First-principles data

r2SCAN with HSE06 band edges predicts that Cr substituting for Hf in cubic GeHf3O8 in No. 215 has a (2−/4−) CTL above the VBM of 5.59 eV.

SevenNet-l3i5 (machine-learned potential) gives AgBiF4 in I41/amd a lowest zone-center optical phonon frequency (negative if imaginary) of 24.80 1/cm.

HSEsol gives monoclinic Cr2Cu2S5Sr2Te in No. 6 (remark: doubtful) a hole effective mass (harmonic mean over directions) of 1.028 mₑ.

r2SCAN+rVV10 shifted to the HSE06 gap gives monoclinic Br8PbPuRb2 in No. 10 a n (λ = 589 nm, E at 34° to a) of 1.74, a refractive index at 589 nm for light polarized along b of 1.76 and a refractive index at 33° from [001] at a wavelength of 589 nm of 2.14.